{"formula": "Sc3In(111)", "sg": "No. 221", "case": "terminated by Sc3In over Sc3In", "xc": "r2SCAN", "surface energy [J/m2]": 1.18}
{"formula": "ScTi2Os3(101)", "sg": "No. 123", "xc": "PBEsol", "surface energy [J/m2]": 3.05}
{"formula": "TaFeSi2(121)", "sg": "No. 55", "xc": "r2SCAN", "surface energy [J/m2]": 2.14}
{"formula": "MgSO4", "sg": "Pnma", "case": "(021) surface, ending in 0.5 O (out of MgSO2) over half a plane of O, half a plane of O, MgSO1.5 (out of MgSO2) and O", "xc": "r2SCAN", "surface energy [J/m2]": 0.54}
{"formula": "Cr2B(111)", "sg": "No. 70", "case": "terminated by Cr over 2 Cr", "xc": "r2SCAN", "surface energy [J/m2]": 3.33}
{"formula": "Mo2RuCu(110)", "sg": "No. 99", "case": "slab thickness = 4.5 Å", "xc": "optB88-vdW", "remark": "doubtful: it includes the strain energy of another functional's geometry", "surface energy [J/m2]": 2.13}
{"formula": "HfNb5C4(100)", "sg": "No. 12", "case": "terminated by Nb2C over HfNbC2", "xc": "r2SCAN", "surface energy [J/m2]": 2.26}
{"formula": "SrO", "sg": "Pm-3m", "case": "(100) surface", "xc": "r2SCAN", "remark": "perhaps lowered by a distortion", "surface energy [J/m2]": 0.62}
{"formula": "NaAg3O2(011)", "sg": "No. 72", "case": "terminated by a half layer of Na over O", "xc": "r2SCAN", "surface energy [J/m2]": 0.88}
{"formula": "NiCu4Al5(11-1)", "sg": "No. 12", "case": "spin polarisation off", "xc": "r2SCAN", "surface energy [J/m2]": 1.66}
{"formula": "Cu2TiTe3(100)", "sg": "No. 12", "case": "terminated by Cu over 2 Te", "xc": "r2SCAN", "surface energy [J/m2]": 0.30}
{"formula": "Cs3PdPb4", "sg": "Pmmn", "case": "(110) surface", "xc": "r2SCAN", "surface energy [J/m2]": 0.18}
{"formula": "Pd2Au3(001)", "sg": "No. 63", "xc": "r2SCAN", "surface energy [J/m2]": 1.09}
{"formula": "Mg2YCu2Ge2(11-20)", "sg": "No. 166", "case": "slab thickness = 4.2 Å", "xc": "HSE06", "remark": "doubtful: it includes the strain energy of another functional's geometry", "surface energy [J/m2]": 0.95}
{"formula": "SrMn2Sb2(20-21)", "sg": "No. 164", "case": "terminated by a half layer of Sr over Mn", "xc": "r2SCAN+rVV10", "surface energy [J/m2]": 0.74}
{"formula": "SmMnSi", "sg": "P4/nmm", "case": "(103) surface, ending in Si over Sm, Mn and Si", "xc": "r2SCAN", "surface energy [J/m2]": 1.47}
{"formula": "Sc5MoN6(010)", "sg": "No. 12", "case": "slab thickness = 9.3 Å", "xc": "PET-OMat-S (machine-learned potential)", "surface energy [J/m2]": 2.12}
{"formula": "InAl2As2Sb(100)", "sg": "No. 119", "case": "slab thickness = 6.3 Å", "xc": "r2SCAN+D4+SOC", "surface energy [J/m2]": 0.81}
{"formula": "ζ-CoZn13(100)", "case": "terminated by Zn over 2 Zn", "xc": "r2SCAN", "surface energy [J/m2]": 1.10}
{"formula": "Y6Hf12Ga4N9(001)", "sg": "No. 12", "xc": "r2SCAN", "surface energy [J/m2]": 1.24}
{"formula": "Ti8C2N3(001)", "sg": "No. 12", "case": "terminated by a half layer of N over 4 Ti", "xc": "r2SCAN", "surface energy [J/m2]": 2.52}
{"formula": "MoB2O6(100)", "sg": "No. 1", "xc": "r2SCAN", "remark": "may be polar", "surface energy [J/m2]": 0.44}
{"formula": "Fe2IrRh6(001)", "sg": "No. 12", "case": "slab thickness = 6.4 Å", "xc": "r2SCAN+rVV10", "remark": "doubtful: it includes the strain energy of another functional's geometry", "surface energy [J/m2]": 2.60}
{"formula": "(SF3)(BF4)", "sg": "No. 121", "case": "(301) surface plane", "xc": "r2SCAN+rVV10", "surface energy [J/m2]": 0.07}
{"formula": "Se2O5", "sg": "P21/c", "case": "(10-2) surface", "xc": "r2SCAN+rVV10", "surface energy [J/m2]": 0.22}
{"formula": "SnV2O6(110)", "sg": "No. 136", "xc": "r2SCAN", "surface energy [J/m2]": 0.67}
{"formula": "TiPt2(001)", "sg": "No. 71", "xc": "r2SCAN", "surface energy [J/m2]": 2.09}
{"formula": "Li2ScAlS4(100)", "sg": "No. 5", "xc": "r2SCAN", "surface energy [J/m2]": 0.51}
{"formula": "ScSn2SbS6(010)", "sg": "No. 1", "xc": "r2SCAN+rVV10", "surface energy [J/m2]": 0.22}
{"formula": "Mg2Si", "sg": "Pnma", "case": "(001) surface, 8.0 Å film", "xc": "r2SCAN+D4", "remark": "doubtful: it includes the strain energy of another functional's geometry", "surface energy [J/m2]": 0.84}
{"formula": "AgTa2F12(101)", "sg": "No. 2", "case": "terminated by 2 F over F", "xc": "r2SCAN+rVV10", "surface energy [J/m2]": 0.20}
{"formula": "LiAg23S8F8(01-1)", "sg": "No. 1", "xc": "r2SCAN", "remark": "perhaps lowered by a distortion", "surface energy [J/m2]": 0.38}